With DFT-r2SCAN, we obtain for La2Sc2As2O (space group I4/mmm) a quadrupole coupling size (Sc) of 21.9 MHz, a highest NQR line (Sc) of 4.67 MHz, a field gradient Vzz (As) of 1.00 ×10²¹ V/m², a field gradient's asymmetry (As) of 0.00, a quadrupole coupling size (As) of 7.55 MHz and a highest NQR line (As) of 3.77 MHz.
With r2SCAN+rVV10, we obtain for Cs₂RbSnSb₂ (space group #72) a quadrupole coupling size (Sb) of 387 MHz and a highest NQR line (Sb) of 110 MHz.
With DFT-r2SCAN, we obtain for Pd₈Cu₂Ge (space group #12) a quadrupole coupling size (Ge) of 21.4 MHz and a highest NQR line (Ge) of 3.48 MHz.
Calculations on La₅GeBi₂ (space group #62) with r2SCAN+rVV10 yield a quadrupole coupling size (Bi) of 103 MHz and a highest NQR line (Bi) of 16.7 MHz.